Computed values

URb₆S₆ (R-3) | r2SCAN+rVV10 | zz component of the Rb electric-field-gradient tensor in its principal axis system: 4.54 ×10²¹ V/m² | Rb-site field-gradient asymmetry parameter: 0.85 | size of the Rb NMR quadrupolar coupling C<sub>Q</sub>: 14.7 MHz | highest pure quadrupole resonance frequency of rubidium: 8.16 MHz | zz component of the U electric-field-gradient tensor in its principal axis system: 5.78 ×10²¹ V/m² | U-site field-gradient asymmetry parameter: 0.00
Ti<sub>8</sub>Pb<sub>3</sub>O<sub>4</sub> (titanium lead oxide) (C2/m) | DFT-r2SCAN | ΔE<sub>f</sub>: -1.37 eV atom⁻¹
Cs<sub>2</sub>PuO<sub>4</sub> (cesium plutonium oxide) (I4/mmm) | DFT-r2SCAN | in-plane (ab) electron effective mass: 3.1 m₀
intermetallic CoNi<sub>3</sub>Pt<sub>8</sub> (P-3m1) | DFT-r2SCAN | ΔE<sub>f</sub>: -0.13 eV atom⁻¹
Zr<sub>2</sub>PdN (zirconium palladium nitride) (R-3m) | DFT-HSE06 (remark: doubtful: it includes the strain energy of another functional's geometry) | ΔE<sub>f</sub>: -1.17 eV atom⁻¹
CaCu5-type lanthanum pentanickel | vdW-DF2 | ΔE<sub>f</sub>: -0.36 eV atom⁻¹ [experiment: formation enthalpy = -0.275 eV/atom (298 K, aluminium solution calorimetry)]
intermetallic Sc<sub>6</sub>Rh<sub>2</sub>Zn (Immm) | DFT-r2SCAN | density of states at the Fermi level: 0.97 per eV per atom
CoNi5 (P-6m2) | EAM (force field) | VRH shear modulus G: 72.56 GPa | modulus of elasticity (Hill average): 189.5 GPa | elastic stiffness c11: 297.2 GPa | elastic stiffness c12: 141.8 GPa | elastic stiffness c13: 83.93 GPa | elastic stiffness c33: 262.8 GPa
amorphous ZnO–Al<sub>2</sub>O<sub>3</sub> (83.7 mol% ZnO, 16.3 mol% Al<sub>2</sub>O<sub>3</sub>) | r2SCAN+rVV10 (remark: a learned potential made the glass) | Cahill minimum lattice thermal conductivity at 300 K: 1.0 W/(m·K) | Cahill–Pohl κ<sub>min</sub> in the high-temperature limit: 1.1 W/(m·K) | longitudinal sound velocity: 5.41 km s⁻¹ | transverse sound velocity: 2.70 km s⁻¹
Ra<sub>2</sub>In<sub>2</sub>O<sub>5</sub> (radium indium oxide) (Ima2), O<sub>i</sub> center | r2SCAN with HSE06 band edges (remark: further charges may be stable) | E(2-/1-) - E<sub>VBM</sub>: 1.05 eV | E<sub>CBM</sub> - E(2-/1-): 0.84 eV
Bi2S3 (C2/m) | r2SCAN with spin–orbit coupling (remark: The undoped crystal's own electrons and holes change the coefficient by 10 μV/K or more up to 10¹⁹ per cm³ at 600 K and up to 10²⁰ at 900 K, and the second set's often at heavier doping and lower temperature too. Those values, of which some even have their sign reversed, hang on the gap, and on giving electrons and holes the same relaxation time. r2SCAN usually makes a gap too narrow. HSE06 gives these bands a gap of 0.62 eV) | ratio of electrical conductivity to relaxation time along the highest-conductivity axis at 300 K without doping: 0.0011 ×10¹⁸ per Ω m s | ratio of electrical conductivity to relaxation time along the highest-conductivity axis at 600 K without doping: 0.15 ×10¹⁸ per Ω m s | ratio of electrical conductivity to relaxation time along the highest-conductivity axis at 900 K without doping: 1.0 ×10¹⁸ per Ω m s | electrical conductivity divided by relaxation time (undoped, second-best conducting axis, 300 K): 0.00056 ×10¹⁸ per Ω m s | electrical conductivity divided by relaxation time (undoped, second-best conducting axis, 600 K): 0.073 ×10¹⁸ per Ω m s | electrical conductivity divided by relaxation time (undoped, second-best conducting axis, 900 K): 0.48 ×10¹⁸ per Ω m s
Sr<sub>5</sub>Au<sub>2</sub>O<sub>8</sub> (strontium gold oxide) (I4/mmm), at T = 300 K | DFT-r2SCAN | a-axis lattice thermal conductivity: 4.4 W/(m·K) | b-direction phonon thermal conductivity k<sub>ph</sub>: 4.4 W/(m·K) | LTC along the c-axis: 5.1 W/(m·K)